Calculated properties

With r2SCAN, we obtain for CmCu2P2 (P-3m1) a ΔH_f (incl. SOC) of -0.768 eV atom⁻¹ and a total DOS at the Fermi energy calculated with SOC of 0.46 per eV per atom.
Calculations on Li on Mg's site in MgZn3S4 (I-42m) with r2SCAN with HSE06 band edges yield an acceptor ionization energy (0/-) of 0.62 eV and a (0/-) CTL below the CBM of 3.00 eV.
Calculations on Cu2CdSnTe3Se (Cm) with r2SCAN+rVV10 (remark: may be too low, without LO-TO splitting) yield a maximum phonon frequency of 213 cm⁻¹.
Calculations on a missing Zn atom in ZnAlAsS (R3m) with r2SCAN with HSE06 band edges (remark: further charges may be stable) yield a ZPL (e⁻ capture at q = -1) of 1.13 eV, a relaxation energy for electron capture in charge state -1 of 0.58 eV, a mean energy of the phonons coupled to electron capture by a center of charge -1 of 31 meV, a S (Huang–Rhys, lower bound) for e⁻ capture at q = -1 of 18.7, a classical ΔE_b for nonradiative electron capture at charge -1 of 0.13 eV and a vertical emission energy for radiative electron capture by the -1 state of 0.54 eV.
With r2SCAN, we obtain for Ti2VIr (P4/mmm) a formation energy per atom of -0.6 eV atom⁻¹.
With LDA, we obtain for Ag2CdGeSe2Te2 (C2) a cell volume per atom of 27 Å³/atom.
With HSE06, we obtain for the Li-B pair (Li_{Al}–B_{Al}) in wurtzite AlN (P6_3mc) (remark: the host may rearrange around B_Al–Li_Al(+1)) a (+/0) CTL above the VBM of 0.65 eV and a donor ionization energy (+/0) of 4.94 eV.
With r2SCAN, we obtain for BaPH (R3m) a single-axis rms displacement u_rms (Ba, 0 K) of 0.042 angstrom, a single-axis rms displacement u_rms (P, 0 K) of 0.061 angstrom and a single-axis rms displacement u_rms (H, 0 K) of 0.164 angstrom.
Calculations on Ti4Ni2O (Fd-3m) with PBEsol+DMFT at 600 K with a fixed double counting yield a percentage of magnetic-ion-derived states at the poorer edge of the DMFT gap E_g, reported as 0 if E_g is zero or set by a wide band of 0.00 %.
Calculations on RbCdPuBr6 (P-31c) with r2SCAN+rVV10 yield a calculated energy band gap of 1.1 eV.
Calculations on CaAl2La (Fm-3m) with PET-OMAD-S (machine-learned potential) yield a bulk modulus K of 47 GPa.
With r2SCAN, we obtain for Ta5V5Si6 (Amm2) a cell volume per atom of 14 Å³/atom.
Calculations on Hf4ZrRh (P4/mmm) (+1% uniaxial deformation along [001], cell otherwise fixed) with r2SCAN yield a power reflection coefficient at 589 nm of 49.97 %, an optical constant n at 589 nm of 3.083, an imaginary part of the refractive index at 589 nm of 2.825, an optical constant n at 193 nm of 1.477 and an imaginary part of the refractive index at 193 nm of 2.179.
Calculations on MnFe5Al4 (P4/mmm) with SevenNet-l3i5 (machine-learned potential) yield a G_VRH of 82.18 GPa, an E_Hill of 213.5 GPa, a C11 of 236.9 GPa, a C12 of 141.2 GPa, a C13 of 149.1 GPa and a C33 of 238.4 GPa.
With r2SCAN, we obtain for Sr2RhAg (P2_1/m) a ħω_p of 2.04 eV, a v_F,rms of 3.63 ×10⁵ m/s, a figure of merit ρ_0λ of 49.0 ×10⁻¹⁶ Ω m², a plasma frequency along the direction where it is lowest of 1.71 eV, a maximum plasma frequency of 2.36 eV and a ρλ product along the best axis of 33.7 ×10⁻¹⁶ Ω m².
Calculations on MgAu2F8 (C2/m) with HSE06+D3(BJ) (remark: doubtful) yield a m_h* (harmonic average over directions) of 3.722 mₑ.
With HSE06+BSE, we obtain for BaSr2AlO4F (I4/mcm) (-2.4% (110) biaxial strain, out-of-plane dimension fixed) a binding energy of the first direct exciton of 0.705 eV and a RI at 589 nm (incl. excitons) of 1.915.
Calculations on VW (Pm-3m) with r2SCAN yield a reflectance at 450 nm of 55 %, a reflectance at 550 nm of 56 %, a reflectance at 633 nm of 56 % and a reflectance at 650 nm of 55 %.
With r2SCAN, we obtain for a neutral missing Al atom in Zr2AlN MAX phase a ΔM_tot per vacancy of 1.37 Bohr magnetons.
Calculations on Sc3PdCu8 (P3m1) with r2SCAN yield a bare Drude plasma energy of 3.18 eV, a minimum unscreened ħω_p over polarizations of 2.70 eV, a lowest plasmon excitation energy of 9.88 eV, a LSPR quality factor −ε′/ε″ (λ = 633 nm) of 0.24, a fraction of incident sunlight absorbed by an opaque specimen of 37 % and a daylight transmission at 10 nm thickness of 31 %.
With r2SCAN with spin–orbit coupling, we obtain for p-type transport in Na2TiGeO5 (P4/nmm) a S at carrier concentration 1e+18 cm⁻³ and T = 600 K of 740 μV K⁻¹, a S at carrier concentration 1e+19 cm⁻³ and T = 600 K of 541 μV K⁻¹, a S at carrier concentration 1e+20 cm⁻³ and T = 600 K of 343 μV K⁻¹ and a S at carrier concentration 1e+21 cm⁻³ and T = 600 K of 147 μV K⁻¹.
Calculations on BaSrNi4Ge2 (P-6m2) with r2SCAN yield a CIE L* of 73, an a* of -1, a CIELAB b* of -2 and a CIELAB chroma of 2.
Calculations on MnGaSi (I4mm) with r2SCAN yield a density ρ of 6.99 g/cm³, a ΔE vs. competing phases of 162 meV atom⁻¹ and a cohesion energy of 3.65 eV atom⁻¹.
Calculations on Sr2ScNi9 (R-3m) with r2SCAN yield a Ni–Ni nearest-neighbor distance of 2.36 angstrom, a Sc–Ni nearest-neighbor distance of 2.83 angstrom and a Sr–Ni nearest-neighbor distance of 2.92 angstrom.